r2SCAN with spin–orbit coupling predicts that conduction electrons in AlInO$_{3}$ [P6$_{3}$/mmc] has a Seebeck coefficient at 900 K (doping 1e+18 per cm³) of -481 μV/K, a Seebeck coefficient at 900 K (doping 1e+19 per cm³) of -286 μV/K and a Seebeck coefficient at 900 K (doping 1e+20 per cm³) of -119 μV/K.
r2SCAN gives Ag$_{3}$Pt [Pm$\bar{3}$m] a permittivity at 633 nm (ε1) of -9.3 and a permittivity at 633 nm (ε2) of 14.
r2SCAN predicts that Pd/In$_{2}$AsP(001) has an interface energy of -1.49 J/m².
r2SCAN+U gives CrMgO$_{5}$Si [C2/c] a distance to the next valence band of its spin of 0.00 eV.
r2SCAN+U shifted to the HSE06 gap gives Cr$_{8}$FeMn$_{3}$O$_{16}$ [Cm] an onset of direct absorption at 1 per μm of 2.95 eV, a calculated onset above band gap of 0.08 eV, an onset of direct absorption at 10 per μm of 4.33 eV, a direct absorption at 589 nm of 0.00 per μm and an efficiency of an ideal solar cell 0.5 μm thick by direct absorption of 4.8 %.
HSE06 with spin–orbit coupling predicts that an InAs/AlAs heterostructure (substrate: In$_{0.9625}$Ga$_{0.0375}$P(001)) has an electron barrier from the first layer into the second of 0.791 eV, a hole barrier from the first layer into the second of 0.557 eV, a calculated first layer's gap of 0.317 eV and a calculated second layer's gap of 1.67 eV.
PBEsol gives GaInPSb [P3m1] (+2.25% shear strain between [0001] and [1-100]) an energy relative to the unstrained cell of 0.997 meV/atom and a shear stress of 0.530 GPa.
r2SCAN gives Rh$_{4}$Sc$_{5}$Si$_{6}$ [Immm] an interband ε2 (3 eV) of 15 and an interband ε2 (5 eV) of 8.2.
r2SCAN gives AuNi$_{4}$Zr [F$\bar{4}$3m] an interband ε2 (0.5 eV) of 51, an interband ε2 (0.75 eV) of 74, an interband ε2 (1 eV) of 60, an interband ε2 (1.25 eV) of 50, an interband ε2 (1.5 eV) of 40 and an interband ε2 (2 eV) of 23.
r2SCAN+rVV10 with HSE06 band edges gives a Bi$_{2}$O$_{3}$(010) (P2$_{1}$/c)/GdNbO$_{4}$(010) (C2/c) junction (remark: 4f levels left out) a valence offset (film less substrate) of 1.64 eV.
r2SCAN gives NdMo6Se8 [R-3] a bulk modulus of 77 GPa.
r2SCAN gives Al$_{3}$CoNi$_{2}$Y$_{3}$ [P$\bar{6}$2m] (partner: Mg(0001)) a work of adhesion to Mg(0001) by r2SCAN of 1.79 J/m².